Simulation summary

When SrIr<sub>3</sub>Zn<sub>2</sub> (space group P6/mmm, hexagonal) is calculated with r²SCAN, the net moment is 0.87 μB/formula unit. We ran r²SCAN on ZrFe<sub>2</sub>Ge<sub>2</sub> (space group I4/mmm, tetragonal) (remark: the magnetic order is undecided) and found that its net moment is 0.00 μB/formula unit. When ScAuAl (space group P-62m, hexagonal) is calculated with r²SCAN, the net moment is 0.00 μB/formula unit. When Mg<sub>4</sub>Mn<sub>4</sub>Sn<sub>2</sub>SiGe (space group Imm2, orthorhombic) is calculated with r²SCAN (remark: another spin order may be lower), the net moment is 14.41 μB/formula unit.